Simulation summary

Compound & Space group & Method & Remark & Unit cell volume (20 atoms) [Å³] & Volume per atom [Å³] \\
\hline
Mg5S3Te2 & I-4m2 & PBEsol+D3(BJ) & doubtful: it relaxed to a cell whose proportions differ from the given one's by over 8% & 515.7 & 25.78 \\